cubic NH₄MnF₃ (space group P-43m, No. 215) / r2SCAN+rVV10 / unit cell volume 74.16 Å³ / number of atoms in the cell 9 / volume per atom 8.240 Å³
tetragonal sodium thioantimonate (space group P-42₁c, No. 114) / HSEsol / volume of the unit cell 362.6 Å³ / number of formula units Z 2
Sc₅InN₆ (space group C2/m, No. 12) / DFT-PBEsol / conventional cell volume (Z = 2) 272.9 Å³
Sr₂Ti₂SnO₈ (space group C2/m, No. 12) / DFT-PBEsol / cell volume (26 atoms) 358.4 Å³ / volume per atom 13.78 Å³
BaYMn4P4 (space group P4/mmm) / DFT-r2SCAN / conventional cell volume (Z = 1) 184.0 Å³
Cu₂FeBr₄ (space group I-42m, No. 121) / MACE-MPA-0 (machine-learned potential) / cell volume (14 atoms) 375.8 Å³ / volume per atom 26.84 Å³
Sr₂Ag₂PtO₂Se₂ (space group I4/mmm, No. 139) / DFT-r2SCAN / conventional cell volume 345.5 Å³ / number of formula units Z 2
TiCuAgF₈ (space group P3m1, No. 156) / mBEEF / volume of the conventional unit cell (Z = 1) 145.0 Å³ / volume per atom 13.18 Å³
InGa2Al2As5 (space group R3m) / DFT-PBEsol / conventional cell volume (hexagonal axes) 715.8 Å³ / number of formula units Z 3
Cu4Ga (space group I4/m) / DFT-r2SCAN / unit cell volume (10 atoms) 120.0 Å³
YThB₄C₂ (space group Pmm2, No. 25) / DFT-PBEsol / unit cell volume (8 atoms) 92.40 Å³
Cs₂CoO₃ (space group Cmcm, No. 63) / DFT-PBE / cell volume 554.4 Å³ / number of atoms in the cell 24
Ir₂Pt₃ (space group R-3m, No. 166) / DFT-PBEsol / unit cell volume (hexagonal axes, 15 atoms) 219.7 Å³
CuPdN₂ (space group I-42d, No. 122) / DFT-r2SCAN / unit cell volume (Z = 4) 188.1 Å³
Cu₂CdWO₄ (space group I4mm, No. 107) / DFT-r2SCAN / cell volume V (16 atoms) 254.8 Å³
InAlAsSb (space group P4/mmm, No. 123) / DFT-HSE06 / volume of the conventional unit cell 92.71 Å³ / number of formula units Z 1